r²SCAN gives the (001) facet of CrB-type ZrNi (terminated by ZrNi over ZrNi) an outward relaxation of surface Zr atoms relative to the slab center of -0.11 Å and an outward relaxation of surface Ni atoms relative to the slab center of -0.10 Å.

vdW-DF-cx gives AgCuInGaTe4 in I-4 a V/N of 31 Å3/atom.

r2SCAN+rVV10 gives C18H26Mo4N6O14 in #2 a hole effective mass mh* at 6° from [010] of 12 m_0 and a hole eff. mass (6° from a) of 47 m_0.

r2SCAN+rVV10 predicts that a-Si7N3 (2.320 g/cm3) (remark: a learned potential made the glass) has a Cahill-Pohl minimum thermal conductivity at 300 K of 1.2 W/(m K), a Cahill–Pohl κ_min in the high-temperature limit of 1.5 W/(m K), a P-wave velocity VP of 7.99 km/s and a shear wave velocity of 4.83 km/s.

r²SCAN gives titanium vanadium antimonide (Ti6VSb) in #38 a 3d-projected local density of states at the Fermi level per eV per titanium atom of 0.82, a 3d-projected local density of states at the Fermi level per eV per vanadium atom of 0.77, a 5s-projected local density of states at the Fermi level per eV per antimony atom of 0.014 and a 5p-projected local density of states at the Fermi level per eV per antimony atom of 0.086.

r2SCAN+rVV10 with HSE06 band edges predicts that a Te vacancy (V_{Te}) in copper cadmium aluminum telluride (CuCdAlTe3) in #8 (Wyck. 2a, frac. coords. 0.83 0 0.61, most defect-favoring growth limit) (remark: further charges may be stable) has an energy of formation for net charge +2 with the electron chemical potential at the VBM of 2.52 eV, an energy of formation for net charge +1 with the electron chemical potential at the VBM of 3.18 eV, an energy of formation for net charge 0 with the electron chemical potential at the VBM of 2.49 eV, an energy of formation for net charge -1 with the electron chemical potential at the VBM of 3.56 eV, an energy of formation for net charge -2 with the electron chemical potential at the VBM of 4.58 eV and an energy of formation for net charge -3 with the electron chemical potential at the VBM of 6.83 eV.

r²SCAN gives barium iridium silicide (Ba2IrSi) in #164 a mean Bader basin volume V_Bader of Ba of 30.2 Å³, a mean Bader basin volume V_Bader of Ir of 37.1 Å³ and a mean Bader basin volume V_Bader of Si of 26.1 Å³.

r²SCAN predicts that a substitutional Ta atom (Ta_{Pd}) in palladium (Pd) in #225 (3.7% Ta-doped) has a lattice parameter along the a axis of 3.911 Å, an average of the 12 shortest interatomic distances from the doping site of 2.731 Å and a ΔV_atom/V_atom of 0.182 %.

r²SCAN predicts that Ac2NpO6 in Pnnm has a valence-band separation Ev1 − Ev2 within the VBM spin channel of 0.00 eV and an absolute VBM↑–VBM↓ separation of 0.66 eV.

r²SCAN gives HfRh3Zn2 intermetallic in #164 a phonon cutoff energy of 28 meV.

r2SCAN with HSE06 band edges gives substitutional N on the O site (N_{O}) in BaGa(BO3)F2 in #176 (remark: further charges may be stable) a 300 K emission peak width (FWHM) for capture of a CBM electron by the 0 charge state of 0.85 eV.

r²SCAN predicts that La8MgCo4 in C2/m has a mean Bader basin volume V_Bader of La of 30.1 Å³, a mean Bader basin volume V_Bader of Mg of 48.3 Å³ and a mean Bader basin volume V_Bader of Co of 25.0 Å³.